DFT results

crystal & symmetry & system & method & median mean free path of heat carriers [nm] & median speed of heat-carrying phonons [km s⁻¹] & κ-weighted median phonon relaxation time [ps] \\
\hline
tetragonal Eu$_2$MnO$_7$Si$_2$ & P$\bar{4}$2$_1$m, no. 113 & at 300 K & r2SCAN+U & 18 & 2.4 & 6.0 \\
triclinic AlCrGd$_3$S$_7$ & P1, no. 1 & at 300 K & r2SCAN meta-GGA & 34 & 2.4 & 13 \\
cubic Cr$_4$MgMnSe$_8$ & F$\bar{4}$3m, no. 216 & at 600 K & r2SCAN meta-GGA & 52 & 2.4 & 21 \\
trigonal O$_6$PtTeZn & P$\bar{3}$1c, no. 163 & at 300 K & r2SCAN meta-GGA & 45 & 2.9 & 15 \\
cubic Al$_2$FeTi & F$\bar{4}$3m, no. 216 & at 600 K & r2SCAN meta-GGA & 9.4 & 3.9 & 2.4 \\
tetragonal Ag$_2$CaO$_{12}$V$_4$ & P4/nbm, no. 125 & at 300 K & r2SCAN meta-GGA & 9.8 & 2.1 & 4.9 \\
orthorhombic O$_3$RuSr & Pnma, no. 62 & at 600 K & r2SCAN meta-GGA & 5.5 & 3.0 & 2.2 \\
tetragonal AsBaFMn & P4/nmm, no. 129 & at 300 K & r2SCAN meta-GGA & 33 & 2.0 & 15 \\
Zn2MnO4 & P4322 & at 600 K & r2SCAN+U & 68 & 3.5 & 17 \\
ErFeO3 & Pnma & at 600 K & r2SCAN+U & 19 & 2.9 & 5.3 \\
tetragonal Be$_2$GeP$_4$Si & I$\bar{4}$, no. 82 & at 600 K & r2SCAN meta-GGA & 240 & 4.1 & 50 \\
tetragonal Mg$_2$O$_8$SrV$_2$ & I4$_1$cd, no. 110 & at 300 K & r2SCAN meta-GGA & 9.8 & 2.4 & 4.1 \\
chalcopyrite CdP$_2$Sn & I$\bar{4}$2d, no. 122 & at 300 K & r2SCAN+rVV10 & 320 & 2.4 & 130 \\
ZnCrP2O7 & P-1 & at 600 K & r2SCAN+U & 4.0 & 3.1 & 1.3 \\
monoclinic BaCa$_2$SrTe$_4$ & P2/m, no. 10 & at 300 K & r2SCAN+rVV10 & 34 & 1.8 & 17 \\
monoclinic KS$_8$V$_5$ & Cm, no. 8 & at 600 K & r2SCAN meta-GGA & 15 & 3.0 & 4.8 \\